First-principles data

| crystal | space group | functional | stiffness coefficient c46 [GPa] |
|---|---|---|---|
| BaHf2O5 | C2/m | r2SCAN meta-GGA | -13.3 |